formula, symmetry, case, functional, remark, result
gallium (010)/hafnium silicate (101), -, -, r2SCAN+rVV10, this method failed a lab check: a work of adhesion's change between two substrates, work of separation 1.19 J/m²; work of adhesion (at most twice the metal's surface energy) 1.19 J/m²; contact angle 96 degrees
monoclinic Np2 Te6 Tl3 U1, C2/m, -, r2SCAN+rVV10, -, calculated least direct gap 0.65 eV
trigonal Fe1 O6 Pt1 Sb1, P-31c, at T = 600 K, r2SCAN+U, -, lattice thermal conductivity within one 100 nm grain (a) 5.3 W/(m K); lattice thermal conductivity within one 100 nm grain (b) 5.3 W/(m K); lattice thermal conductivity within one 100 nm grain (c) 4.0 W/(m K)
orthorhombic Pd1 Pt1 Sr6, Amm2, -, r2SCAN+rVV10, -, elastic constant (C11) 33.0 GPa; elastic constant (C12) 18.1 GPa; elastic constant (C13) 9.6 GPa; elastic constant (C22) 47.7 GPa; elastic constant (C23) 14.7 GPa; elastic constant (C33) 32.0 GPa
orthorhombic Fe1 Ni2 Ta1, Amm2, -, DFT (r2SCAN), -, formation energy -0.14 eV/atom
monoclinic B4 Ca2 Ni5, C2/m, spin-unpolarized, DFT (r2SCAN), -, density 5.28 g/cm³; cohesive energy 5.10 eV/atom; states at Fermi level 0.395 per eV per atom
"strontium chloride (111) (Fm-3m)/BaMg2Sb2 (0001) (P-3m1) interface, coincidence cell 2", -, -, r2SCAN+rVV10, -, work of separation 0.230 J/m²; shortest distance across 2.65 Å; interface dipole -0.519 eV
monoclinic Ba6 Pt3 Sb1, P2_1/m, -, DFT (r2SCAN), -, calculated band gap 0.00 eV
ErNbO4, C2/c, at 600 K, DFT (r2SCAN), -, lattice thermal conductivity within one 100 nm grain (a) 2.6 W/(m K); lattice thermal conductivity within one 100 nm grain (b) 2.1 W/(m K); lattice thermal conductivity within one 100 nm grain (c) 2.6 W/(m K)
tetragonal Ga5 Ir1, I4/mcm, 193Ir Mössbauer spectrum, DFT (r2SCAN), -, isomer shift against Ir metal (Ir) -0.36 mm/s
tetragonal Ce2 F4 Se2 Sr1, I4/mmm, -, DFT (r2SCAN), -, electron density of states mass 3.5 m_e; effective density of conduction states at 300 K 1.7e+20 per cm³; distance to the next conduction band of its spin 0.01 eV; hole mass 6.0 m_e; hole density of states mass 5.7 m_e; effective density of valence states at 300 K 3.4e+20 per cm³
monoclinic Ba3 Bi4 Sc2, C2/m, -, r2SCAN+rVV10, -, shear modulus 15.6 GPa; Young's modulus 39.6 GPa; Poisson ratio 0.27; density 6.36 g/cm³; hydrostatic bulk modulus 27.7 GPa; universal anisotropy index 0.23
carbon nitride imide (C2HN3), -, at T = 600 K, DFT (r2SCAN), -, median speed (heat carriers) 8.4 km/s
thoreaulite (SnTa2O6), -, "N incorporated on the O sublattice, 8f position, fractional coordinates 0.22, 0.06, 0.35, synthesis conditions most favouring the defect", r2SCAN with HSE06 band edges, further charges may be stable, formation energy with Fermi level in mid gap 1.42 eV
Ba2Pd4InSb3, P-4m2, -, DFT (r2SCAN), -, mean Bader charge (Ba) 1.29 e; mean Bader charge (Pd) -0.64 e; mean Bader charge (In) 0.36 e; mean Bader charge (Sb) -0.12 e
monoclinic As3 Br1 O6 Pb2, P2_1/m, -, DFT (r2SCAN), -, energy above hull 0.0 meV/atom; cohesive energy 4.04 eV/atom; density 5.87 g/cm³; formation energy with spin-orbit coupling -1.271 eV/atom
Nb4W5, I4/mmm, -, DFT (r2SCAN), -, volume 16.7 Å³/atom
tetragonal Ni4 Sb4 Ti1 Zr2, I-42m, at T = 600 K, DFT (r2SCAN), -, lattice thermal conductivity (a) 4.1 W/(m K); lattice thermal conductivity (b) 4.1 W/(m K); lattice thermal conductivity (c) 3.8 W/(m K)
monoclinic Ag1 Au1 Se3 Te1, P2_1/m, p-type conduction, r2SCAN + SOC, "The undoped crystal's own electrons and holes change the coefficient by 10 μV/K or more up to 10¹⁹ per cm³ at 300 K, up to 10²⁰ at 600 K and up to 10²⁰ at 900 K, and the second set's often at heavier doping and lower temperature too. Those values hang on the overlap, and on giving electrons and holes the same relaxation time. r2SCAN can close a real gap. HSE06 gives these bands a gap of 0.28 eV", highest power factor over relaxation time (300 K) 4.4 ×10¹⁰ W/(m K² s); highest power factor over relaxation time (600 K) 14 ×10¹⁰ W/(m K² s); highest power factor over relaxation time (900 K) 26 ×10¹⁰ W/(m K² s)
amorphous Ge25As5Se47Te23, -, -, r2SCAN+rVV10, a learned potential made the glass, density 4.652 g/cm³; Young's modulus 18.408 GPa; mean coordination 2.573; mean bond length 2.474 Å; formation energy -0.096 eV/atom
cubic Ga1 Nb1 O4, F-43m, +1.5% axial strain along [110] at fixed cross-section, hybrid DFT (HSE06), -, calculated band gap 6.53 eV
RhAgF6, R-3, "Sb substituting for Ag, 1 in 4", vdW-DF2, -, density of states within about 0.4 eV of the Fermi level 0.609 states/eV per atom; spin polarisation near the Fermi level -41.65 %; net spin moment of the cell 5.988 μB; largest spin moment on one atom 0.814 μB
tetragonal O6 Ta2 Ti1, P4_2/mnm, -, r2SCAN+U, -, net magnetic moment 0.00 μB/atom
monoclinic Na3 Pa1 Se6 Sr2, C2/m, -, r2SCAN+rVV10, -, electron density of states mass 24 m_e; effective density of conduction states at 300 K 3e+21 per cm³; distance to the next conduction band 0.14 eV; hole mass 1.6 m_e; hole density of states mass 4.0 m_e; effective density of valence states at 300 K 2e+20 per cm³